r2SCAN and r2SCAN+rVV10 predicts that ZnMoTeO6 (space group #18) (remark: signs depend on the cell's orientation) has a linear electro-optic coefficient r52 of -4.45 pm/V, a linear electro-optic coefficient r41 of -3.31 pm/V and a linear electro-optic coefficient r63 of -2.12 pm/V.
rVV10 gives Sb2SSeTe (space group #11) ((010)-plane biaxial strain: +1%) (remark: doubtful: the gap is so narrow that the bands may be crossed or inverted) a computed bandgap energy of 0.02 eV.
r2SCAN+rVV10 gives SnICl (space group #29) a bulk elastic modulus of 11 GPa.
r2SCAN predicts that Zr5Fe4Ir (space group #123) has an unscreened plasma energy of the conduction electrons of 4.09 eV, a minimum unscreened plasma energy over polarizations of 2.27 eV, a first (lowest) plasmon energy of 15.58 eV, an absorptance averaged over the solar spectrum in the opaque limit of 43 %, a light transmittance τv of a 10 nm layer of 24 % and an energy width ΔE of the hyperbolic window of 0.00 eV.